Simulation summary

1. Mg₁₈FeCo₄Ni₃ [Cm]: PBE (remark: another spin order may be lower) net moment per formula unit 4.99 μB
2. Sc3Fe8Zn [R3m]: r2SCAN magnetic moment per formula unit 16.09 μB
3. BaIrGa₆ [P4/mmm]: r2SCAN total magnetic moment 0.00 μB/formula unit
4. TiV3Mo2Si2 [C2]: r2SCAN total spin moment 0.49 μB per formula unit
5. W5Re2C7 [C2]: r2SCAN total magnetic moment 0.00 μB per formula unit
6. SrGa2 [I41/amd]: r2SCAN magnetic moment 0.00 μB per formula unit
7. Cs₉Cr₇O₂₄ [R3]: r2SCAN+U (remark: the magnetic order is undecided) magnetic moment per formula unit 3.00 μB
8. TiNiP [Pnma]: PBE magnetic moment per formula unit 0.00 μB
9. Li3Y3FeGe2 [P-62m]: PBE total magnetic moment 0.00 μB per formula unit
10. Ni₃PdP₂ [P6̄2m]: r2SCAN total magnetic moment 0.00 μB per formula unit
11. MnCrMoO₆ [C2/m]: r2SCAN magnetic moment 0.00 μB/formula unit
12. Ta2Mn2Cr3Ru [Pmmm]: PBEsol (remark: doubtful; another spin order may be lower) net moment per formula unit 2.10 μB
13. HfSb [P213]: r2SCAN magnetic moment 0.00 μB/formula unit
14. Zr₂FeIn [P4/mmm]: r2SCAN (remark: doubtful: it relaxed to a cell whose proportions differ from the given one's by over 8%) total magnetic moment 0.94 μB per formula unit
15. copper barium tin selenide [Ama2]: HSE06 magnetic moment per formula unit 0.00 μB
16. YbYS₃ [Cmcm]: r2SCAN magnetic moment 0.00 μB per formula unit
17. ScCuAl [P-62m]: r2SCAN total magnetic moment per formula unit 0.00 μB
18. Ga₂AlP₃ [Cc]: r2SCAN magnetic moment per formula unit 0.00 μB
19. Na2TaVSe4 [P-6m2]: r2SCAN net moment 0.00 μB/formula unit
20. K₂CuF₈ [C2/m]: r2SCAN net magnetic moment per f.u. 1.00 Bohr magnetons
21. CrMoN₂ [P4/mmm]: LDA+SOC (remark: another spin order may be lower) net magnetic moment per f.u. 1.80 Bohr magnetons
22. L12 Pt3Fe [Pm-3m]: AM05 (remark: not the ground state) magnetic moment per formula unit 4.25 μB
23. Co3PdFe2 [P3m1]: PBE (remark: another spin order may be lower) magnetic moment per formula unit 10.69 μB
24. cesium strontium bromide [Pnma]: r2SCAN+rVV10 total spin moment 0.00 μB/formula unit